Compound, Symmetry, Theory, Result
cubic Ag3Ir3O11, "Pn-3, #201", DFT (r2SCAN), unit cell volume (68 atoms) 803.1 Å³
tetragonal Ga2AlSb3, "I-4m2, #119", PET-MAD-S 1.6+D3(BJ) (machine-learned potential), unit cell volume (12 atoms) 343.7 Å³
TiCrAl6, P4/mmm, DFT (r2SCAN), unit cell volume 121.8 Å³; number of formula units Z 1
triclinic Tl2CuCo3F12, "P1, #1", r²SCAN+U, unit cell volume 274.9 Å³; number of formula units Z 1